Computed values

Compound & Symmetry & Method & Result \\
\hline
ErPO4 & I41/amd, tetragonal & MACE-MPA-0 (machine-learned potential) & cell volume 288.6 Å³; number of formula units Z 4 \\
AgIn2Y3 & P-3m1, trigonal & DFT (LDA) & cell volume (Z = 1) 143.5 Å³ \\
SnCdO2 & P4mm, tetragonal & DFT (LDA) & cell volume 63.55 Å³; number of atoms in the cell 4 \\
Li2Ga2S2TeSe & P1 & PET-OMat-S (machine-learned potential) & cell volume (8 atoms) 189.3 Å³ \\
La3ScN & Pm-3m & PET-MAD-S 1.6 (machine-learned potential) & cell volume 135.6 Å³; number of formula units Z 1; volume per atom 27.12 Å³ \\
CrZr2N & R-3m, rhombohedral & HSE03 & cell volume (hexagonal axes, Z = 3) 203.5 Å³ \\
GaVF3 & Pm-3m, cubic & r2SCAN+rVV10 & cell volume 68.77 Å³; number of formula units Z 1 \\
HfNbAs & P4/nmm & PET-OMAD-S (machine-learned potential) & cell volume (Z = 2) 105.6 Å³ \\
Hf5Si4 & P41212, tetragonal & OFR2 & cell volume (Z = 4) 628.9 Å³ \\
CoLaP & P213, cubic & DFT-PBE & cell volume 226.1 Å³; number of formula units Z 4; volume per atom 18.84 Å³ \\
ZrOSe & P4/nmm & DFT-r2SCAN & cell volume (6 atoms) 90.16 Å³ \\
Rb3Al11O18 & P21/m & r2SCAN+rVV10 & cell volume (64 atoms) 759.0 Å³; volume per atom 11.86 Å³ \\